r²SCAN+rVV10 run on Cs3Er2Br3Cl6 in P-3m1, #164 (remark: 4f moments left out) finished: net magnetisation per formula unit = 0.00 Bohr magnetons
r²SCAN+rVV10 run on SrTa2O6 in C2/c, #15 finished: net magnetisation per formula unit = 0.00 Bohr magnetons
PBE run on Mn2P2As3Br3 in P31m (remark: another spin order may be lower) finished: net magnetisation per formula unit = 8.64 Bohr magnetons
PBEsol run on Heusler MnPd2Al finished: net magnetisation per formula unit = 4.04 Bohr magnetons
PBEsol run on FeTh2N4 in I4/mmm, #139 (remark: the magnetic order is undecided) finished: net magnetisation per formula unit = 2.09 Bohr magnetons
HSE06+D3 run on Zn4TeSe2S in I-42m finished: net magnetisation per formula unit = 0.00 Bohr magnetons
r²SCAN+rVV10 run on Bi3Te2Se2 in C2/m, #12 finished: net magnetisation per formula unit = 0.00 Bohr magnetons
r²SCAN+rVV10 run on NaCl-type BaSe finished: net magnetisation per formula unit = 0.00 Bohr magnetons
r2SCAN run on VMnAs in P4/nmm, #129 finished: net magnetisation per formula unit = 0.00 Bohr magnetons
r2SCAN run on Mn3Co4Al in Fmmm, #69 (remark: another spin order may be lower) finished: net magnetisation per formula unit = 12.05 Bohr magnetons
PBE run on CsCl-type LiAu in Pm-3m, #221 finished: net magnetisation per formula unit = 0.00 Bohr magnetons
r2SCAN run on Hf2Mn3Si in P6_3/mmc, #194 (remark: the magnetic order is undecided) finished: net magnetisation per formula unit = 1.46 Bohr magnetons
r²SCAN+U run on SrMo3(BO3)4 in P1 finished: net magnetisation per formula unit = 0.00 Bohr magnetons
r2SCAN run on Sc2NiC2 in Cmcm, #63 finished: net magnetisation per formula unit = 0.00 Bohr magnetons
r²SCAN+rVV10 run on Ag2InSbO6 in P-1, #2 (remark: the magnetic order is undecided) finished: net magnetisation per formula unit = 0.07 Bohr magnetons
LDA run on Co3Ga2Ge in Cmmm finished: net magnetisation per formula unit = 1.41 Bohr magnetons
r2SCAN run on W2MnB2 in Immm finished: net magnetisation per formula unit = 2.06 Bohr magnetons
r²SCAN+rVV10 run on RbCd4Sb3 in P4/mmm, #123 finished: net magnetisation per formula unit = 0.00 Bohr magnetons
r²SCAN+U run on TiO in Pm, #6 finished: net magnetisation per formula unit = 0.00 Bohr magnetons
r2SCAN run on Sr2SiS4 in P2_1/m, #11 finished: net magnetisation per formula unit = 0.00 Bohr magnetons
r2SCAN run on Pb2FeTaO6 in Fm-3m, #225 (remark: another spin order may be lower) finished: net magnetisation per formula unit = 5.0 Bohr magnetons
r²SCAN+rVV10 run on YCr2Si2 in I4/mmm finished: net magnetisation per formula unit = 0.00 Bohr magnetons
r2SCAN run on CsCl-type HfCo finished: net magnetisation per formula unit = 0.97 Bohr magnetons
r2SCAN run on Fe3Co2Al3 in R3m, #160 finished: net magnetisation per formula unit = 0.00 Bohr magnetons
r²SCAN+rVV10 run on Ca2ZrSnN4 in R-3m, #166 finished: net magnetisation per formula unit = 0.00 Bohr magnetons
PBE0 run on CdFe2O4 in I4_1/amd, #141 finished: net magnetisation per formula unit = 0.00 Bohr magnetons
HSEsol run on YSc3O6 in Ia-3, #206 finished: net magnetisation per formula unit = 0.00 Bohr magnetons
r²SCAN+U run on CoFe2F8 in C2/m finished: net magnetisation per formula unit = 0.00 Bohr magnetons
r2SCAN run on Na3HgRu4O12 in R3, #146 (remark: the magnetic order is undecided) finished: net magnetisation per formula unit = 0.31 Bohr magnetons
r²SCAN+U run on KMn3O6 in P2/m, #10 (remark: the magnetic order is undecided) finished: net magnetisation per formula unit = 1.0 Bohr magnetons
PBEsol run on Rh2VAl in Fm-3m finished: net magnetisation per formula unit = 1.59 Bohr magnetons
r2SCAN run on RbErS2 in R-3m (remark: 4f moments left out) finished: net magnetisation per formula unit = 0.00 Bohr magnetons